Simulation summary

Si₃Ge(112) [P4̄m2] [diamond structure (110)] covered by silicon(110) [Fd3̄m]
functional: r2SCAN+rVV10
remark: not checked against measurements
valence band offset ΔEv (positive if lower in the substrate): -0.25 eV
conduction band offset ΔEc (positive if lower in the substrate): 0.04 eV
expt.: the interface of Si with Si0.75Ge0.25: conduction band offset 0 eV (in size, film, strained, on unstrained Si (y = 0), error 60 meV, in situ x-ray photoemission); the interface of Si0.75Ge0.25 with Si: valence band offset 0.13 eV (Si0.75Ge0.25's edge is the higher)

hafnium oxide (101) [P4₂/nmc] covered by SrZn₂P₂(0001) [P3̄m1]
functional: r2SCAN+rVV10 with HSE06 band edges
valence band offset ΔEv (positive if lower in the substrate): 3.55 eV
conduction band offset ΔEc (positive if lower in the substrate): -1.31 eV

bismuth metasilicate (100) [Cmc2₁] covered by tungsten trioxide (001) [P4/nmm]
functional: r2SCAN+rVV10 with HSE06 band edges
valence band offset ΔEv (positive if lower in the substrate): -0.110 eV
conduction band offset ΔEc (positive if lower in the substrate): -2.18 eV

R-3m CuInO2(01-12) on P-3m1 HfS2(0001)
functional: r2SCAN+rVV10 with HSE06 band edges
valence band offset ΔEv (positive if lower in the substrate): 0.683 eV
conduction band offset ΔEc (positive if lower in the substrate): 0.523 eV